Calculated properties

- tetragonal Cu2MnGaTe4 (space group I-42m, No. 121): r²SCAN+rVV10 DOS at E_F with SOC 0.36 per eV per atom
- monoclinic Co5PtTe12 (space group C2/m, No. 12): r²SCAN+rVV10 DOS at E_F with SOC 0.44 per eV per atom